Simulation summary

NaVWO₆ (space group Cm)
functional: r²SCAN
total magnetic moment per formula unit: 0.00 μB